1. Ta4V2FeRu (P4/mmm): PBEsol+DMFT electronic heat capacity coefficient γ 13.632 mJ/(mol K²)
2. RhNi2Cr (P4/mmm): r2SCAN meta-GGA cohesive energy 4.60 eV/atom, states at Fermi level 1.20 per eV per atom, unenhanced Sommerfeld coefficient 11.36 mJ/(mol K²), density 9.46 g/cm³
3. BaCuBi2 (Cmcm): r2SCAN+rVV10 energy above hull 73 meV/atom, cohesive energy 3.40 eV/atom, states at Fermi level 0.34 per eV per atom, unenhanced Sommerfeld coefficient 3.20 mJ/(mol K²), density 8.60 g/cm³, formation energy with spin-orbit coupling -0.530 eV/atom
4. Ir2TiMg (P4/mmm): r2SCAN meta-GGA energy above hull 11 meV/atom, cohesive energy 6.01 eV/atom, states at Fermi level 0.15 per eV per atom, unenhanced Sommerfeld coefficient 1.44 mJ/(mol K²), density 12.84 g/cm³, formation energy with spin-orbit coupling -0.832 eV/atom
5. OsAgAc2O8 (P-1): r2SCAN meta-GGA energy above hull 18 meV/atom, cohesive energy 5.41 eV/atom, states at Fermi level 0.19 per eV per atom, unenhanced Sommerfeld coefficient 5.3 mJ/(mol K²), density 8.55 g/cm³, formation energy with spin-orbit coupling -2.015 eV/atom
6. Ti2LaB2 (Fmmm): PBEsol+DMFT electronic heat capacity coefficient γ 13.145 mJ/(mol K²)
7. RhMnTeO6 (P-31c): r2SCAN+U vibrational entropy (50 K) 8.1 J/(mol K), vibrational entropy (100 K) 34.2 J/(mol K), vibrational entropy (200 K) 99.0 J/(mol K), vibrational entropy (298 K) 159.3 J/(mol K), vibrational entropy (600 K) 292.5 J/(mol K), vibrational entropy (1000 K) 401.4 J/(mol K)
8. NbMnRh2 (Pmmn): r2SCAN meta-GGA energy above hull 0.0 meV/atom, cohesive energy 5.61 eV/atom, states at Fermi level 0.64 per eV per atom, unenhanced Sommerfeld coefficient 6.00 mJ/(mol K²), density 9.90 g/cm³
9. W2VS6 (Cm): PBEsol+DMFT electronic heat capacity coefficient γ 11.781 mJ/(mol K²)
10. Cu3Sn in which Pd and Zn respectively replace 6 of 30 Cu and 2 of 10 Sn atoms: r2SCAN meta-GGA volume change on forming from the elements -8.42 %, heat of formation -0.132 eV/atom, energy above competing phases 0.057 eV/atom
11. Ti2Sb (I4/mmm): r2SCAN meta-GGA energy above hull 0.0 meV/atom, cohesive energy 4.52 eV/atom, states at Fermi level 0.74 per eV per atom, unenhanced Sommerfeld coefficient 5.19 mJ/(mol K²), density 6.35 g/cm³, formation energy with spin-orbit coupling -0.545 eV/atom
12. Li5CrCl8 (Cmmm): r2SCAN+U isochoric heat capacity (50 K) 70 J/(mol K), isochoric heat capacity (100 K) 188 J/(mol K), isochoric heat capacity (200 K) 290 J/(mol K), isochoric heat capacity (298 K) 319 J/(mol K), isochoric heat capacity (600 K) 342 J/(mol K), isochoric heat capacity (1000 K) 346 J/(mol K)
13. MnPd4Au4 (I4/mmm): r2SCAN meta-GGA energy above hull 14 meV/atom, cohesive energy 3.93 eV/atom, states at Fermi level 0.34 per eV per atom, unenhanced Sommerfeld coefficient 7.11 mJ/(mol K²), density 14.61 g/cm³, formation energy with spin-orbit coupling -0.240 eV/atom
14. Ca2SrSe3 (P-3m1): r2SCAN meta-GGA entropy at 298.15 K 220.02 J/(mol K)
15. CdGeAs2 (P-4m2): GGA-PBEsol lowest optical phonon at the zone centre (negative if imaginary) 38.38 cm⁻¹, mean linear thermal expansion coefficient at 300 K 5.462 10⁻⁶/K, mean Grüneisen parameter at 300 K 0.617, heat capacity at constant pressure at 300 K 95.56 J/(mol K), entropy at 298.15 K 155.12 J/(mol K); vs expt.: CdGeAs2 (I-42d): heat capacity 96 J/(mol K), standard entropy 153 J/(mol K) (298 K, integrated from measured Cp, low-temperature calorimetry)
16. SnRhIrLaP (100) (P4/nmm), 6.2 Å thick film: PBEsol+DMFT electronic heat capacity coefficient γ 4.960 mJ/(mol K²)